Simulation summary

DFT (r2SCAN) run on LaMgAg in P-62m finished: energy above the hull (EAH) = 0.0 meV per atom, E_coh = 3.11 eV/atom, density of states at the Fermi level = 1.04 per eV per atom, unrenormalised electronic heat capacity coefficient = 7.38 mJ/(mol K²), calculated density = 5.70 g/cc
PET-MAD, harmonic, at constant volume, on a structure that the potential relaxed and DFT didn't run on K4BN2Cl in P21/c finished: harmonic vibrational heat capacity at T = 298 K using a machine-learning force field (MLFF) = 169.6 J/(mol K)
r2SCAN+U run on Mn2Ti3O8 in C2/m finished: Cv(50 K) = 30 J/(mol K), Cv(100 K) = 92 J/(mol K), Cv(200 K) = 192 J/(mol K), Cv(298 K) = 246 J/(mol K), Cv(600 K) = 300 J/(mol K), Cv(1000 K) = 315 J/(mol K)
DFT (r2SCAN) run on La2Pd2Cu3 in C2/m finished: energy above the hull (EAH) = 52 meV per atom, E_coh = 4.42 eV/atom, density of states at the Fermi level = 0.44 per eV per atom, unrenormalised electronic heat capacity coefficient = 7.28 mJ/(mol K²), calculated density = 8.03 g/cc